Computed values

## MnCoAs in P-62m
r2SCAN results
site moments (Mn): 3.67 μB
site moments (Co): 0.73 μB

## NaCu2NiCl6 in P-1
r2SCAN+U results
energy above hull: 38 meV/atom
density: 3.25 g/cm³

## cascandite (CaScSi3O8(OH))
r2SCAN results
energy above hull: 0.0 meV/atom
cohesive energy: 6.27 eV/atom
density: 3.02 g/cm³

## Ga3AlSe4 in P63mc
r2SCAN+rVV10 results
lattice thermal conductivity in its best direction at 300 K by the Boltzmann equation in r2SCAN: 25.54 W/(m K)

## Am2Nb2O7 in Cmc21
r2SCAN results
electrons per atom (filled shells, Am 6d): 0.9
band centre from the Fermi level (filled shells, Am 6d): -5.94 eV
electrons per atom (filled shells, Am 5f): 6.6
band centre from the Fermi level (filled shells, Am 5f): -0.62 eV
electrons per atom (filled shells, Nb 4d): 2.7
band centre from the Fermi level (filled shells, Nb 4d): -6.35 eV

## KFeUSe3 in Cmcm
HSE06 results
calculated gap of one spin: 3.28 eV

## Ni2CuZn in Cm
r2SCAN results
reflectance (450 nm): 54 %
reflectance (550 nm): 58 %
reflectance (633 nm): 61 %
reflectance (650 nm): 61 %

## HgCdSe2 in Cm, mobile holes (h⁺)
HSE06 with spin–orbit coupling results
Seebeck coefficient at 900 K (doping 1e+18 per cm³): -19 μV/K
Seebeck coefficient at 900 K (doping 1e+19 per cm³): 431 μV/K
Seebeck coefficient at 900 K (doping 1e+20 per cm³): 267 μV/K
Seebeck coefficient at 900 K (doping 1e+21 per cm³): 114 μV/K

## AgZnGaS3 in C2221
DD-r2SCANH with spin-orbit coupling results
calculated band gap: 2.85 eV

## GaSe in P-6m2, at 600 K
r2SCAN+rVV10 results
frequency below which heat is carried in 100 nm grains (50%): 63 cm-1
frequency below which heat is carried in 100 nm grains (90%): 107 cm-1

## Mo5Si in Cmmm
r2SCAN results
density of states within about 0.4 eV of the Fermi level: 0.752 states/eV per atom
highest zone-centre vibration of the computed cell: 308.2 cm⁻¹

## cubic Sr2CaWO6
r2SCAN results
energy above hull: 68 meV/atom
cohesive energy: 6.06 eV/atom
density: 5.83 g/cm³
formation energy with spin-orbit coupling: -2.986 eV/atom